Rb₂SeO₄ [Pnma] | DFT-r2SCAN | volume of the conventional unit cell (28 atoms): 530.3 Å³
HSe [P1̄] | DFT-r2SCAN | volume of the conventional unit cell (4 atoms): 79.01 Å³ | volume per atom: 19.75 Å³
Zn₃Mo₂O₉ [P2₁/m] | r²SCAN+rVV10 | volume of the conventional unit cell: 399.8 Å³ | number of formula units Z: 2 | volume per atom: 14.28 Å³
CoNi₂Cu₅ [R3m] | PET-OMat-S (machine-learned potential) | volume of the conventional unit cell (hexagonal axes, 24 atoms): 273.0 Å³
rocksalt MnSe | r²SCAN+rVV10 | volume of the conventional unit cell (Z = 4): 157.2 Å³
Ca₂MgAgN [P4/mmm] | DFT-r2SCAN | volume of the conventional unit cell (5 atoms): 102.1 Å³
SrScGeH [P6̄m2] | PET-OMat-S+D3(BJ) (machine-learned potential) | volume of the conventional unit cell (Z = 1): 80.91 Å³
MgB₂Se₃S [Cm] | DFT-PBEsol | volume of the conventional unit cell (14 atoms): 266.3 Å³
Hf3Si7 [Cmcm] | DFT-r2SCAN | volume of the conventional unit cell (40 atoms): 646.0 Å³
IrIn₂ [Fddd] | DFT-r2SCAN | volume of the conventional unit cell: 959.0 Å³ | number of formula units Z: 16
Pb7BiTe8 [Fm-3m] | DFT-r2SCAN | volume of the conventional unit cell (64 atoms): 2224 Å³ | volume per atom: 34.75 Å³
Al4Ga3BN8 [Pm] | PET-OMat-S (machine-learned potential) | volume of the conventional unit cell: 167.2 Å³ | number of atoms in the cell: 16
SrOsNbO₆ [P312] | DFT-r2SCAN | volume of the conventional unit cell (9 atoms): 128.3 Å³ | volume per atom: 14.26 Å³
HgCu5 [Amm2] | DFT (LDA) (remark: doubtful: it relaxed to a cell whose proportions differ from the given one's by over 8%) | volume of the conventional unit cell: 147.4 Å³ | number of formula units Z: 2
V2IrC [R3m] | DFT-r2SCAN | volume of the conventional unit cell (hexagonal axes): 136.6 Å³ | number of formula units Z: 3 | volume per atom: 11.38 Å³
La₃Ni₃Al₂ [Pnma] | DFT-r2SCAN | volume of the conventional unit cell (Z = 4): 696.3 Å³
delta-MoN [P6₃mc] | DFT-PBEsol | volume of the conventional unit cell (16 atoms): 156.9 Å³ | volume per atom: 9.808 Å³
Rb₂AgCl₇ [I4/mmm] | DFT-r2SCAN | volume of the conventional unit cell: 598.2 Å³ | number of formula units Z: 2
NiSiP₄ [P2/m] | DFT-r2SCAN | volume of the conventional unit cell: 90.12 Å³ | number of atoms in the cell: 6
In₃BN₄ [P4̄3m] | PET-OMAD-S (machine-learned potential) | volume of the conventional unit cell: 99.28 Å³ | number of atoms in the cell: 8
Li4CoGa2 [R-3m] | DFT-r2SCAN | volume of the conventional unit cell (hexagonal axes, 21 atoms): 294.0 Å³
Na₂FePo₂ [Ibam] | r²SCAN+rVV10 | volume of the conventional unit cell: 589.8 Å³ | number of formula units Z: 4
Pt₇Cu₂ [P3̄1m] | DFT-HSE06 | volume of the conventional unit cell (9 atoms): 130.6 Å³
CdZn₄S₅ [R3m] | Stillinger-Weber (force field) | volume of the conventional unit cell (hexagonal axes): 621.8 Å³ | number of formula units Z: 3
TlBiSbTe₂ [R3̄m] | r²SCAN+rVV10 | volume of the conventional unit cell (hexagonal axes, Z = 12): 2004 Å³ | volume per atom: 33.40 Å³
MnOF₂ [P4/mmm] | DFT-PBEsol | volume of the conventional unit cell (Z = 1): 51.35 Å³
Ti2S [P-3m1] | optB88-vdW | volume of the conventional unit cell: 48.64 Å³ | number of atoms in the cell: 3
Ta₃Ga [P4/mmm] | DFT-r2SCAN | volume of the conventional unit cell: 68.39 Å³ | number of atoms in the cell: 4
TaMoIr2 [Cmmm] | PET-OMAD-S (machine-learned potential) | volume of the conventional unit cell: 120.3 Å³ | number of formula units Z: 2 | volume per atom: 15.04 Å³
MnS [P63/mmc] | DFT-PBE | volume of the conventional unit cell (Z = 2): 64.52 Å³
L10 PdAu | PET-OMAD-S (machine-learned potential) | volume of the conventional unit cell (2 atoms): 31.36 Å³ | volume per atom: 15.68 Å³
PdMg₃ [Pm3̄m] | DFT-PBEsol | volume of the conventional unit cell (Z = 1): 71.70 Å³ | volume per atom: 17.93 Å³